Simulation summary

MoSi2-type Hf2Cu (I4/mmm); GGA-PBE; unit cell volume (Z = 2): 113.2 Å³
NbN (niobium nitride) (Fm3̄m); r²SCAN; unit cell volume (Z = 4): 85.80 Å³
L21 Pd₂TiIn; B3LYP; unit cell volume: 274.7 Å³; number of atoms in the cell: 16; volume per atom: 17.17 Å³
HgIn2PbBr4 (C2/m); HSE; unit cell volume: 567.1 Å³; number of atoms in the cell: 16
Al₄SbN₃ (Cm); MACE-MPA-0 (machine-learned potential); unit cell volume (16 atoms): 245.7 Å³; volume per atom: 15.36 Å³
WO3 (Cmcm); SevenNet-0+D3(BJ) (machine-learned potential); unit cell volume: 258.7 Å³; number of atoms in the cell: 16
Al2PAs (P-4m2); GGA-PBE; unit cell volume: 88.60 Å³; number of atoms in the cell: 4
GaFe (Pm3̄m); MACE-MPA-0 (machine-learned potential); unit cell volume: 24.98 Å³; number of atoms in the cell: 2; volume per atom: 12.49 Å³
Mg₂RuB₆ (Pbam); r2SCAN+rVV10; unit cell volume (Z = 4): 334.1 Å³
LuSbO₄ (Cmmm); LDA; unit cell volume (Z = 2): 148.9 Å³
Ti₃Pt₄ (I4/mmm); r²SCAN; unit cell volume (14 atoms): 222.8 Å³
CaZn₂N₂ (P3̄m1); optB88-vdW; unit cell volume: 62.30 Å³; number of formula units Z: 1
NaGaCr₂O₈ (C2/m); r²SCAN; unit cell volume (24 atoms): 313.9 Å³
PtSe₂ (platinum diselenide) (C2/m); PBE+D3(BJ); unit cell volume (6 atoms): 118.7 Å³
Y₃GeS₂ (P3̄m1); r²SCAN; unit cell volume: 137.1 Å³; number of atoms in the cell: 6; volume per atom: 22.85 Å³
C₁₆H₁₃Cl₃N₂O₃S (P1̄); r2SCAN+rVV10; unit cell volume (76 atoms): 829.2 Å³; volume per atom: 10.91 Å³
IrCoSi₄ (R3̄m); GGA-PBEsol; unit cell volume (hexagonal axes): 498.9 Å³; number of formula units Z: 6
AgCu₂Sn (F4̄3m); PET-MAD-S 1.6 (machine-learned potential); unit cell volume (16 atoms): 253.1 Å³
W₂VMo (Fm3̄m); AM05; unit cell volume (16 atoms): 237.0 Å³
MgSn3O4 (Pmm2); r2SCAN+D3(BJ); unit cell volume: 136.7 Å³; number of atoms in the cell: 8
Li₁₃Ge₅ (P3̄m1); LDA; unit cell volume (Z = 1): 253.1 Å³; volume per atom: 14.06 Å³
CuAu-I-type Ga₂AsSb; GGA-PBE; unit cell volume: 107.7 Å³; number of atoms in the cell: 4
Co5Ir2Ga (Amm2); r²SCAN; unit cell volume: 194.6 Å³; number of formula units Z: 2
SrZnSn₂O₆ (R3); PW91+U; unit cell volume (hexagonal axes, 30 atoms): 393.2 Å³